DFT results

MS-PBEl run on Fe2Zn3 in P-3m1, No. 164 finished: total magnetic moment per atom = 0.95 μ_B/atom